Computed values

[DFT (r2SCAN)] B1 Ti1 (Pnma): vib. free energy (50 K) = 80 meV/atom, vib. free energy (100 K) = 79 meV/atom, vib. free energy (200 K) = 75 meV/atom, vib. free energy (298 K) = 64 meV/atom, vib. free energy (600 K) = -2 meV/atom, vib. free energy (1000 K) = -143 meV/atom
[r2SCAN+U] Al1 Co1 Cu1 O4 (P4₁22): vib. free energy (50 K) = 75 meV/atom, vib. free energy (100 K) = 74 meV/atom, vib. free energy (200 K) = 69 meV/atom, vib. free energy (298 K) = 57 meV/atom, vib. free energy (600 K) = -15 meV/atom, vib. free energy (1000 K) = -164 meV/atom
[DFT (r2SCAN)] Cu1 Gd1 O2 (P6₃/mmc): vib. free energy (50 K) = 52 meV/atom, vib. free energy (100 K) = 49 meV/atom, vib. free energy (200 K) = 34 meV/atom, vib. free energy (298 K) = 10 meV/atom, vib. free energy (600 K) = -100 meV/atom, vib. free energy (1000 K) = -304 meV/atom
[DFT (r2SCAN)] pyrochlore In₂Ir₂O₇: vib. free energy (50 K) = 63 meV/atom, vib. free energy (100 K) = 61 meV/atom, vib. free energy (200 K) = 50 meV/atom, vib. free energy (298 K) = 32 meV/atom, vib. free energy (600 K) = -62 meV/atom, vib. free energy (1000 K) = -242 meV/atom
[r2SCAN+rVV10] Al2 Se3 (Imm2): vib. free energy (50 K) = 39 meV/atom, vib. free energy (100 K) = 35 meV/atom, vib. free energy (200 K) = 17 meV/atom, vib. free energy (298 K) = -11 meV/atom, vib. free energy (600 K) = -137 meV/atom, vib. free energy (1000 K) = -363 meV/atom
[DFT (r2SCAN)] F1 O4 Rh1 S1 (P1̄): vib. free energy (50 K) = 91 meV/atom, vib. free energy (100 K) = 90 meV/atom, vib. free energy (200 K) = 83 meV/atom, vib. free energy (298 K) = 70 meV/atom, vib. free energy (600 K) = -2 meV/atom, vib. free energy (1000 K) = -149 meV/atom
[DFT (r2SCAN)] In1 S4 Sc2 (Fd3̄m): vib. free energy (50 K) = 37 meV/atom, vib. free energy (100 K) = 34 meV/atom, vib. free energy (200 K) = 18 meV/atom, vib. free energy (298 K) = -7 meV/atom, vib. free energy (600 K) = -129 meV/atom, vib. free energy (1000 K) = -349 meV/atom
[DFT (r2SCAN)] Pr4O4(PO4)Cl (Pmn21): vib. free energy (50 K) = 64 meV/atom, vib. free energy (100 K) = 62 meV/atom, vib. free energy (200 K) = 49 meV/atom, vib. free energy (298 K) = 29 meV/atom, vib. free energy (600 K) = -70 meV/atom, vib. free energy (1000 K) = -256 meV/atom